With isotropic Eliashberg theory in PBEsol, we obtain for B5CN4 in I-4, No. 82 an isotropic Eliashberg T_c of 42.9 K. Calculations on Ir2Tb3Li in P-3m1, No. 164 with isotropic Eliashberg theory in r²SCAN yield an isotropic Eliashberg T_c of 0.0 K. With Eliashberg theory (on r²SCAN's linear response, with PBEsol's spin-orbit correction), we obtain for Zr2AsTe2 in R-3m, No. 166 (spin-orbit: if heavy) an isotropic Eliashberg T_c of 0.2 K, a superconducting transition temperature from anisotropic Eliashberg theory in r2SCAN, including any correction for spin-orbit coupling of 0.2 K, a dimensionless e-ph coupling constant of 0.39, an ω_log (r2SCAN, with any SOC correction) of 15.0 meV, a Sommerfeld constant from r2SCAN with any spin-orbit coupling correction included of 5.45 mJ/(mol K²) and a London magnetic penetration depth of the defect-free crystal (r2SCAN plus any SOC correction) of 69 nm.